Within DFT (r2SCAN), monoclinic Ta2V3P2 (space group C2/m, no. 12) is found to have a states at the Fermi level per eV per atom of its element (Ta 5d) of 0.60, a states at the Fermi level per eV per atom of its element (V 3d) of 1.17 and a states at the Fermi level per eV per atom of its element (P 3p) of 0.067.
rhombohedral Pd4Al3Ge (space group R3, no. 146) was studied in DFT (r2SCAN), where its states at the Fermi level per eV per atom of its element (Pd 4d) equals 0.13, its states at the Fermi level per eV per atom of its element (Al 3p) equals 0.19, its states at the Fermi level per eV per atom of its element (Ge 4s) equals 0.060 and its states at the Fermi level per eV per atom of its element (Ge 4p) equals 0.18.
Within DFT (r2SCAN), tetragonal Mn3FePd12 (space group P4/mmm, no. 123) is found to have a states at the Fermi level per eV per atom of its element (Mn 3d) of 0.20, a states at the Fermi level per eV per atom of its element (Fe 3d) of 0.60 and a states at the Fermi level per eV per atom of its element (Pd 4d) of 0.74.
hexagonal Sr3NiIn3Ge2 (space group P-62m, no. 189) was studied in DFT (r2SCAN), where its states at the Fermi level per eV per atom of its element (Sr 4d) equals 0.28, its states at the Fermi level per eV per atom of its element (Ni 3d) equals 0.34, its states at the Fermi level per eV per atom of its element (In 5s) equals 0.060, its states at the Fermi level per eV per atom of its element (In 5p) equals 0.33, its states at the Fermi level per eV per atom of its element (Ge 4s) equals 0.008 and its states at the Fermi level per eV per atom of its element (Ge 4p) equals 0.41.
La2CuSn3 (space group Cm) was studied in DFT (r2SCAN), where its states at the Fermi level per eV per atom of its element (La 5d) equals 0.94, its states at the Fermi level per eV per atom of its element (La 4f) equals 0.089, its states at the Fermi level per eV per atom of its element (Cu 3d) equals 0.090, its states at the Fermi level per eV per atom of its element (Sn 5s) equals 0.038 and its states at the Fermi level per eV per atom of its element (Sn 5p) equals 0.36.
CaCo2N2 (space group I4/mcm) was studied in DFT (r2SCAN), where its states at the Fermi level per eV per atom of its element (Ca 3d) equals 0.087, its states at the Fermi level per eV per atom of its element (Co 3d) equals 0.29 and its states at the Fermi level per eV per atom of its element (N 2p) equals 0.090.
tetragonal Sc2FeGa8 (space group P4/mmm, no. 123) was studied in DFT (r2SCAN), where its states at the Fermi level per eV per atom of its element (Sc 3d) equals 0.42, its states at the Fermi level per eV per atom of its element (Fe 3d) equals 0.79, its states at the Fermi level per eV per atom of its element (Ga 4s) equals 0.041 and its states at the Fermi level per eV per atom of its element (Ga 4p) equals 0.16.
Within DFT (r2SCAN), tetragonal Yb2MgSi2 (space group P4/mbm, no. 127) is found to have a states at the Fermi level per eV per atom of its element (Yb 5d) of 0.63, a states at the Fermi level per eV per atom of its element (Yb 4f) of 2.63 and a states at the Fermi level per eV per atom of its element (Si 3p) of 0.28.
Within DFT (r2SCAN), monoclinic Y6SbAs2P3 (space group C2/m, no. 12) is found to have a states at the Fermi level per eV per atom of its element (Y 4d) of 0.10, a states at the Fermi level per eV per atom of its element (Sb 5s) of 0.00, a states at the Fermi level per eV per atom of its element (Sb 5p) of 0.14, a states at the Fermi level per eV per atom of its element (As 4s) of 0.00, a states at the Fermi level per eV per atom of its element (As 4p) of 0.076 and a states at the Fermi level per eV per atom of its element (P 3p) of 0.063.
Within DFT (r2SCAN), orthorhombic Co6NiPt5 (space group Immm, no. 71) is found to have a states at the Fermi level per eV per atom of its element (Co 3d) of 0.80, a states at the Fermi level per eV per atom of its element (Ni 3d) of 0.46 and a states at the Fermi level per eV per atom of its element (Pt 5d) of 0.27.
Within DFT (r2SCAN), orthorhombic Y2NiAlSi (space group Imm2, no. 44) is found to have a states at the Fermi level per eV per atom of its element (Y 4d) of 0.78, a states at the Fermi level per eV per atom of its element (Ni 3d) of 0.40, a states at the Fermi level per eV per atom of its element (Al 3p) of 0.24 and a states at the Fermi level per eV per atom of its element (Si 3p) of 0.23.
Within DFT (r2SCAN), tetragonal W2RhIr9 (space group P4/mmm, no. 123) is found to have a states at the Fermi level per eV per atom of its element (W 5d) of 0.53, a states at the Fermi level per eV per atom of its element (Rh 4d) of 1.61 and a states at the Fermi level per eV per atom of its element (Ir 5d) of 0.60.